Computed values

* ZrMnTe3 (P2_1/m): r2SCAN+rVV10 averaged Mn self-IFC 56 N/m, averaged Zr self-IFC 137 N/m, averaged Te self-IFC 100 N/m
* IrScCa2O6 (C2/m): DFT-r2SCAN dNN(Ir–O) 1.95 angstrom, dNN(Sc–O) 2.06 angstrom, dNN(Ca–O) 2.34 angstrom
* ordered CdTe0.25Se0.25S0.5 (I-42m): r2SCAN+rVV10 electron occupation of the 4d subshell per cadmium atom 10, barycentre of the filled part of the Cd 4d band referenced to the valence band edge Ev -7.95 eV, electron occupation of the 5s subshell per tellurium atom 1.9, barycentre of the filled part of the Te 5s band referenced to the valence band edge Ev -10.50 eV, electron occupation of the 5p subshell per tellurium atom 5.1, barycentre of the filled part of the Te 5p band referenced to the valence band edge Ev -1.62 eV
* W6NaCCl18 (P1): r2SCAN+U+rVV10 pressure derivative of the band gap -31.5 meV/GPa, calculated derivative of the band gap with respect to ln V 0.55 eV, calculated V(∂Eg^dir/∂V) 0.41 eV, log-log slope of magnetic moment versus volume 0.36, bulk modulus of elasticity 17.3 GPa
* HfP2S8 (P-4n2): r2SCAN+rVV10 Vzz at the Hf nucleus -9.92 ×10²¹ V/m², (Vxx − Vyy)/Vzz at the Hf site 0.15, absolute value of the nuclear quadrupole coupling constant of hafnium 808 MHz, frequency of the uppermost Hf NQR line 173 MHz, Vzz at the P nucleus -3.97 ×10²¹ V/m², (Vxx − Vyy)/Vzz at the P site 0.62
* BiSn4Ga2As (Aem2), (001) in-plane biaxial strain of +2.4%: DFT-HSE06 cell volume per atom 32 A^3/atom
* Ga2Ra3O5F2 (I4/mmm): DFT-r2SCAN bulk modulus K 95 GPa
* AgSeO4 (P-1): DFT-r2SCAN calculated band gap 0.7 eV